Computed values

r2SCAN+rVV10 with HSE06 band edges predicts that tellurium substituting for antimony in Ca₂AuSb (calcium gold antimonide) [Fm3̄m] (optimal growth conditions for forming the defect) has an E_f(q = +1, EF = E_VBM) of 0.91 eV and an E_f(q = 0, EF = E_VBM) of 1.27 eV.

r2SCAN with HSE06 band edges predicts that Be on Mg's site in MgBe2S3 [Cc] (in the growth that favours it most) has an E_f(q = +2, EF = E_VBM) of 0.14 eV, an E_f(q = +1, EF = E_VBM) of -0.14 eV, an E_f(q = 0, EF = E_VBM) of 0.01 eV and an E_f(q = -2, EF = E_VBM) of 9.16 eV.

r2SCAN+rVV10 with HSE06 band edges gives thulium substituting for barium in Ba₂OTe [P4/nmm] (2a position (0.75, 0.25, 0), optimal growth conditions for forming this defect) an E_f(q = +1, EF = E_VBM) of -2.10 eV and an E_f(q = 0, EF = E_VBM) of 0.48 eV.

r2SCAN with HSE06 band edges predicts that a native magnesium interstitial in Bi₂MgO₄ (bismuth magnesium oxide) [C2/m] (optimal growth conditions for forming the defect) (remark: further charges may be stable) has an E_f(q = +2, EF = E_VBM) of -1.34 eV, an E_f(q = +1, EF = E_VBM) of 1.35 eV and an E_f(q = 0, EF = E_VBM) of 4.44 eV.

r2SCAN with HSE06 band edges gives the hydrogen interstitial in Li₃DySb₂ (lithium dysprosium antimonide) [P3̄m1] (optimal growth conditions for forming the defect) an E_f(q = +1, EF = E_VBM) of 2.04 eV, an E_f(q = 0, EF = E_VBM) of 1.50 eV and an E_f(q = -1, EF = E_VBM) of 1.51 eV.

r2SCAN with HSE06 band edges predicts that a nitrogen-on-gallium antisite defect in Mg₂GaPN₄ [Pmn2₁] (optimal growth conditions for forming the defect) has an E_f(q = +2, EF = E_VBM) of 5.90 eV, an E_f(q = +1, EF = E_VBM) of 6.67 eV, an E_f(q = 0, EF = E_VBM) of 7.59 eV, an E_f(q = -1, EF = E_VBM) of 9.73 eV and an E_f(q = -2, EF = E_VBM) of 12.93 eV.

r2SCAN with HSE06 band edges gives a bromine-on-oxygen antisite defect in Sr₂CuO₂Br [R3̄m] (optimal growth conditions for forming the defect) an E_f(q = +1, EF = E_VBM) of 0.43 eV.

r2SCAN with HSE06 band edges gives Si on V's site in Zn2VN3 [Cmc21] (in equilibrium with the phases into which the crystal would decompose) (remark: further charges may be stable) an E_f(q = +1, EF = E_VBM) of 2.15 eV, an E_f(q = 0, EF = E_VBM) of 1.86 eV and an E_f(q = -1, EF = E_VBM) of 2.20 eV.

r2SCAN with HSE06 band edges gives oxygen substituting for sulfur in zinc blende CdS [F4̄3m] (optimal growth conditions for forming the defect) an E_f(q = +2, EF = E_VBM) of 1.08 eV, an E_f(q = 0, EF = E_VBM) of 0.50 eV and an E_f(q = -1, EF = E_VBM) of 3.38 eV.

r2SCAN with HSE06 band edges gives the lanthanum vacancy in La₃GaO₆ (lanthanum gallium oxide) [Cmc2₁] (Wyckoff site 8b, x = 0.19, y = 0.39, z = 0.04, growth conditions minimizing the defect formation energy) an E_f(q = -3, EF = E_VBM) of 9.98 eV.

r2SCAN with HSE06 band edges predicts that the nitrogen vacancy in CaCuN (calcium copper nitride) [P4₂/mmc] (optimal growth conditions for forming the defect) has an E_f(q = +1, EF = E_VBM) of 0.62 eV and an E_f(q = 0, EF = E_VBM) of 1.83 eV.

r2SCAN with HSE06 band edges gives nickel substituting for barium in tetragonal BaTiO₃ (optimal growth conditions for forming the defect) (remark: further charges may be stable; By its imaginary polar vibration the perfect crystal would distort at 0 K, and these numbers are for the undistorted form) an E_f(q = +2, EF = E_VBM) of -0.47 eV, an E_f(q = +1, EF = E_VBM) of -0.01 eV, an E_f(q = 0, EF = E_VBM) of 1.54 eV, an E_f(q = -1, EF = E_VBM) of 4.46 eV and an E_f(q = -2, EF = E_VBM) of 8.45 eV.

r2SCAN+rVV10 with HSE06 band edges gives potassium substituting for barium in Ba₃InSe₄Br [I4/mcm] (Wyckoff site 8h, x = 0.15, y = 0.65, z = 0, growth conditions giving the lowest defect formation energy) (remark: further charges may be stable) an E_f(q = +1, EF = E_VBM) of 0.08 eV, an E_f(q = 0, EF = E_VBM) of 0.59 eV and an E_f(q = -1, EF = E_VBM) of 1.24 eV.

r2SCAN with HSE06 band edges gives interstitial Pb in PbUO4 [Pbcm] (in the growth that favours it most) (remark: further charges may be stable) an E_f(q = +4, EF = E_VBM) of -1.74 eV, an E_f(q = +3, EF = E_VBM) of -0.83 eV and an E_f(q = +2, EF = E_VBM) of -0.30 eV.

r2SCAN+rVV10 with HSE06 band edges predicts that the barium vacancy in Ba₂OSe [Pmn2₁] (2a position (0, 0.07, 0), optimal growth conditions for forming this defect) has an E_f(q = +2, EF = E_VBM) of 0.84 eV, an E_f(q = +1, EF = E_VBM) of 1.40 eV, an E_f(q = 0, EF = E_VBM) of 1.53 eV, an E_f(q = -1, EF = E_VBM) of 2.25 eV and an E_f(q = -2, EF = E_VBM) of 3.23 eV.

r2SCAN+rVV10 with HSE06 band edges gives a selenium-on-silicon antisite defect in SiSe₂ [P2₁/c] (at (0.34, 0.15, 0.72), Wyckoff 4e, for the growth condition that minimizes the defect's E_f) an E_f(q = +2, EF = E_VBM) of 0.43 eV, an E_f(q = +1, EF = E_VBM) of 0.74 eV, an E_f(q = 0, EF = E_VBM) of 1.21 eV, an E_f(q = -1, EF = E_VBM) of 3.20 eV and an E_f(q = -2, EF = E_VBM) of 5.72 eV.

r2SCAN with HSE06 band edges gives the magnesium vacancy in schafarzikite-type MgSb₂O₄ (optimal growth conditions for forming the defect) (remark: further charges may be stable) an E_f(q = +2, EF = E_VBM) of 5.33 eV, an E_f(q = -1, EF = E_VBM) of 5.09 eV and an E_f(q = -2, EF = E_VBM) of 6.38 eV.

r2SCAN with HSE06 band edges gives the hydrogen interstitial in Ca₄AsPO [I4mm] (optimal growth conditions for forming the defect) an E_f(q = +1, EF = E_VBM) of 0.22 eV and an E_f(q = -1, EF = E_VBM) of 2.47 eV.

r2SCAN with HSE06 band edges gives Zn on S's site in MgZn2S3 [Imm2] (site 4d at 0 0.17 0.26, in the growth that favours it most) (remark: further charges may be stable) an E_f(q = +2, EF = E_VBM) of -0.75 eV, an E_f(q = +1, EF = E_VBM) of 1.06 eV, an E_f(q = 0, EF = E_VBM) of 3.17 eV, an E_f(q = -1, EF = E_VBM) of 6.37 eV and an E_f(q = -2, EF = E_VBM) of 10.08 eV.

r2SCAN with HSE06 band edges gives the silver vacancy in wurtz-kesterite Ag₂ZnSiS₄ (2a position (0, 0.15, 0), optimal growth conditions for forming this defect) an E_f(q = +1, EF = E_VBM) of 1.53 eV, an E_f(q = 0, EF = E_VBM) of 1.27 eV and an E_f(q = -1, EF = E_VBM) of 1.44 eV.

r2SCAN+rVV10 with HSE06 band edges predicts that a tin-on-sulfur antisite defect in 1T-SnS₂ (optimal growth conditions for forming the defect) (remark: further charges may be stable) has an E_f(q = +4, EF = E_VBM) of -4.14 eV, an E_f(q = +3, EF = E_VBM) of -2.64 eV, an E_f(q = +2, EF = E_VBM) of -1.21 eV, an E_f(q = +1, EF = E_VBM) of 0.64 eV, an E_f(q = 0, EF = E_VBM) of 2.31 eV and an E_f(q = -1, EF = E_VBM) of 4.58 eV.

r2SCAN with HSE06 band edges predicts that indium substituting for cadmium in Cd₂(SO₄)(OH)₂ [C2/c] (optimal growth conditions for forming the defect) (remark: further charges may be stable) has an E_f(q = +1, EF = E_VBM) of -2.49 eV and an E_f(q = -1, EF = E_VBM) of 6.12 eV.

r2SCAN with HSE06 band edges predicts that Fe on Ga's site in ZnInGaO4 [R3m] (in the growth that favours it most) has an E_f(q = +1, EF = E_VBM) of -1.27 eV, an E_f(q = 0, EF = E_VBM) of 0.09 eV and an E_f(q = -1, EF = E_VBM) of 3.99 eV.

r2SCAN with HSE06 band edges gives Dy on Ge's site in BeGeN2 [I-42d] (in equilibrium with the phases into which the crystal would decompose) (remark: further charges may be stable) an E_f(q = 0, EF = E_VBM) of 4.74 eV and an E_f(q = -1, EF = E_VBM) of 5.87 eV.